Computed values

Q: What does DFT-HSE06 give for Tl(H2)(SeH) (P21/c, #14)?
A: The calculated band-gap energy is 2.8 eV.

Task: estimate the r²SCANh result for NaAu3Ga4S8 (P1, #1).
Answer: calculated band-gap energy 2.6 eV